First-principles data

crystal; symmetry; functional; remark; result
orthorhombic MnFe₅Al₃; #42; DFT (PBEsol); "doubtful; another spin order may be lower"; M_tot 1.44 μB per formula unit
orthorhombic ZnMn₁₁O₁₆; #21; r2SCAN+U; the magnetic order is undecided; total spin moment per formula unit 5.00 μB